{"compound": "CdCrF6", "space_group": "R-3", "method": "PET-OMat-S (machine-learned potential)", "unit-cell volume (hexagonal axes) [Å³]": 366.0, "number of atoms in the cell": 24}
{"compound": "KNaNb2O6", "space_group": "P4/mmm", "method": "rev-vdW-DF2", "cell volume V [Å³]": 128.0, "number of atoms in the cell": 10}
{"compound": "BiRhI6", "space_group": "C2", "method": "PET-MAD-S 1.6+D3(BJ) (machine-learned potential)", "unit-cell volume (16 atoms) [Å³]": 602.5, "volume per atom [Å³]": 37.66}
{"compound": "NdNi2Ge2", "space_group": "I4/mmm", "method": "DFT-PBEsol", "cell volume (Z = 2) [Å³]": 162.3, "volume per atom [Å³]": 16.23}
{"compound": "zinc-blende GaAs", "space_group": "F-43m", "method": "r2SCAN+rVV10", "volume of the conventional unit cell [Å³]": 180.0, "number of formula units Z": 4}
{"compound": "In2GaAsSb2", "space_group": "Cm", "method": "PET-OMat-S (machine-learned potential)", "unit cell volume [Å³]": 302.9, "number of atoms in the cell": 12, "volume per atom [Å³]": 25.25}
{"compound": "zinc-blende SiSn", "method": "DFT-PBEsol", "conventional cell volume (8 atoms) [Å³]": 215.5, "volume per atom [Å³]": 26.94}
{"compound": "gamma′-Ni3Al", "space_group": "Pm-3m", "method": "PET-OMATPES (a learned potential that was trained on r2SCAN), at its own relaxed structure and not DFT's", "conventional cell volume [Å³]": 43.76, "number of atoms in the cell": 4}
{"compound": "Mn2PdZn", "space_group": "P4/mmm", "method": "PET-OMat-S (machine-learned potential)", "unit cell volume [Å³]": 58.77, "number of atoms in the cell": 4, "volume per atom [Å³]": 14.69}
{"compound": "FeCo6Pt7", "space_group": "P4/mmm", "method": "DFT-PBE", "cell volume V (14 atoms) [Å³]": 190.5}
{"compound": "KCl", "method": "r2SCAN+rVV10, at 300 K with vibrations", "cell volume [Å³]": 250.0, "number of formula units Z": 4}
{"compound": "YInF6", "space_group": "C2", "method": "SevenNet-l3i5+D3(BJ) (machine-learned potential)", "unit cell volume [Å³]": 313.6, "number of formula units Z": 2}
{"compound": "Nb2BiS6", "space_group": "C2/m", "method": "DFT-r2SCAN", "conventional cell volume [Å³]": 424.6, "number of atoms in the cell": 18, "volume per atom [Å³]": 23.59}
{"compound": "BiMgZnVO6", "space_group": "P2_1/m", "method": "DFT-r2SCAN", "conventional cell volume [Å³]": 526.8, "number of formula units Z": 4, "volume per atom [Å³]": 13.17}
{"compound": "Ta3ZrW2", "space_group": "P4/mmm", "method": "DFT (LDA)", "cell volume V (6 atoms) [Å³]": 103.4}
{"compound": "Ra2PbTeO6", "space_group": "Fm-3m", "method": "DFT-r2SCAN", "cell volume V [Å³]": 670.3, "number of formula units Z": 4}